Calculations on a-CoFeYB (atomic ratio Co:Fe:Y:B = 67:11:10:12) with r²SCAN (remark: a learned potential made the glass) yield a vibrational entropy at 300 K of 3.46 k_B per atom and a zero-point energy of 41.2 meV/atom. Calculations on Mg14InBi intermetallic in P-6m2, no. 187 with r²SCAN yield an energy above hull of 39 meV/atom, a cohesive energy of 1.83 eV/atom, a states at Fermi level of 0.35 per eV per atom, an unenhanced Sommerfeld coefficient of 13.4 mJ/(mol K²), a density of 3.01 g/cm³ and a formation energy with spin-orbit coupling of -0.034 eV/atom. Calculations on YB2C2 in P4/mbm with r²SCAN yield a vibrational entropy (50 K) of 2.0 J/(mol K), a vibrational entropy (100 K) of 12.0 J/(mol K), a vibrational entropy (200 K) of 37.0 J/(mol K), a vibrational entropy (298 K) of 61.0 J/(mol K), a vibrational entropy (600 K) of 122.0 J/(mol K) and a vibrational entropy (1000 K) of 178.0 J/(mol K). Calculations on V2S3 in P21/c with r²SCAN yield an energy above hull of 18 meV/atom, a cohesive energy of 4.86 eV/atom, a states at Fermi level of 0.26 per eV per atom, an unenhanced Sommerfeld coefficient of 3.00 mJ/(mol K²) and a density of 3.82 g/cm³. In the lab, V2S3 (phase not stated) shows a density of 4.72 g/cm³ (294 K).